First-principles data

We ran DFT (r2SCAN) on CaRuIrGa2 [P4/nmm, No. 129] and found that its calculated E_gap with SO coupling is 0.00 eV.
We ran DFT (r2SCAN) on ordered Sr0.5Ca0.5IrN [P-4m2, No. 115] and found that its calculated E_gap with SO coupling is 0.00 eV.
When ZrTa4S8 [P6_3/mmc, No. 194] is calculated with hybrid DFT (HSE06), the calculated E_gap with SO coupling is 0.00 eV.
When Mg3Ga3N5 [P2/m, No. 10] is calculated with hybrid DFT (HSE06), the calculated E_gap with SO coupling is 2.36 eV and the energy relative to the most stable decomposition products is 38 meV atom⁻¹.